DFT results

1. Rb2CeSb2O6 (C2/m): r²SCAN+rVV10 principal component of the electric field gradient at the rubidium site 3.42 ×10²¹ V/m², η of the EFG at Rb 0.05, Rb quadrupolar coupling constant C_Q (absolute value) 11.0 MHz, position of the highest-frequency peak in the rubidium NQR spectrum 5.52 MHz, principal component of the electric field gradient at the cerium site 2.81 ×10²¹ V/m², η of the EFG at Ce 0.18